When a-Ti0.63Bi0.32Zr0.05O1.84 is calculated with r2SCAN with HSE06's shift (remark: a learned potential made the glass), the calculated Tauc gap is 3.72 eV and the refractive index at 633 nm is 2.439. We ran DFT-PBEsol on YAgO2 (R-3m) and found that its volume is 16.1 Å³ per atom.